DFT results

r²SCAN predicts that 4H-ZnS (P63mc) (remark: signs depend on the cell's orientation) has a Pockels tensor component r33 (electronic part) of -1.54 pm/V, a Pockels tensor component r13 (electronic part) of 0.68 pm/V and a Pockels tensor component r51 (electronic part) of 0.68 pm/V.